Task: estimate the r2SCAN+U+rVV10 result for ScNi4Bi3O12 (P1, triclinic).
Answer: calculated lowest direct bandgap 0.79 eV

Q: What does r2SCAN+U give for Mo4Y4O11 (Pbam, orthorhombic)?
A: The calculated lowest direct bandgap is 1.76 eV.